{"compound": "Cu2NbV3(PO4)6", "space_group": "P1", "method": "r²SCAN+U", "bulk modulus B_0 [GPa]": 83}
{"compound": "AgInSe2", "space_group": "R3m", "lab value": "AgInSe2 (chalcopyrite, I-42d): band gap = 1.23 eV", "method": "HSE12", "theoretical band-gap energy [eV]": 0.00}